Calculated properties

L21-Ni2TiAl by vdW-DF2 -> spin moment of Ni 0.00 μB
monoclinic Cs2KUTe4 [P2/m, monoclinic] by hybrid DFT (HSE06) -> computed band gap 0.94 eV
tetragonal LuPuO4 [P4/mmm, tetragonal] by r²SCAN+U -> other spins edge below the valence band top 0.07 eV, other spins edge above the conduction band bottom 1.29 eV
monoclinic Cu2UO2(AsO4)2 [C2/m, monoclinic] by DFT (r2SCAN) -> volume 14.1 Å³ per atom